Calculated properties

| Crystal | Space group | Theory | Remark | Result |
|---|---|---|---|---|
| PtPd3 | P-6m2, No. 187 | MS0 | - | unit cell volume 58.38 Å³; number of atoms in the cell 4; volume per atom 14.59 Å³ |
| rock-salt BaSe | Fm-3m | DFT-LDA | - | volume of the conventional unit cell (8 atoms) 272.3 Å³ |
| PbNi6O7 | P4/nmm, No. 129 | r²SCAN+U | - | unit-cell volume 604.8 Å³; number of atoms in the cell 56 |
| Fe4Pt | I4/m, No. 87 | DFT (r2SCAN) | - | conventional cell volume (Z = 2) 126.2 Å³ |
| K3Tl(TeO3)2 | P-3, No. 147 | hybrid DFT (HSE06) | - | volume of the conventional unit cell (Z = 1) 254.2 Å³; volume per atom 21.18 Å³ |
| B1 HfN | - | TPSS | - | volume of the unit cell 92.74 Å³; number of formula units Z 4 |
| Ca2AuZn3 | Fmmm, No. 69 | DFT (r2SCAN) | - | volume of the conventional unit cell (Z = 8) 1042 Å³ |
| In2AlAsSb2 | P3m1, No. 156 | PET-OMAD-S (machine-learned potential) | - | volume of the unit cell (6 atoms) 182.9 Å³ |
| Pb3SSe2 | P-3m1, No. 164 | DFT-LDA | - | conventional cell volume 156.8 Å³; number of atoms in the cell 6 |
| Ag5In4 | P-1, No. 2 | PET-OMAD-S (machine-learned potential) | doubtful | unit cell volume (9 atoms) 173.0 Å³ |
| SnSiO4 | Cc | DFT (PBEsol) | - | unit cell volume 399.2 Å³; number of formula units Z 4 |
| Ba3HgCrO6 | C2/c, No. 15 | PBE+U | - | volume of the conventional unit cell (Z = 4) 722.0 Å³ |
| NbW3CN3 | Cm, No. 8 | DFT (PBEsol) | - | unit cell volume (16 atoms) 195.2 Å³; volume per atom 12.20 Å³ |
| LaAg2Au2In | Imm2 | MACE-MPA-0 (machine-learned potential) | - | unit cell volume 258.8 Å³; number of formula units Z 2; volume per atom 21.57 Å³ |
| HfTeF2 | P4/mmm, No. 123 | PET-MAD-S 1.6 (machine-learned potential) | - | unit-cell volume 95.86 Å³; number of atoms in the cell 4 |
| NiCu3Ag2 | P-3m1 | r²SCAN+SOC | - | volume of the conventional unit cell (Z = 1) 80.09 Å³; volume per atom 13.35 Å³ |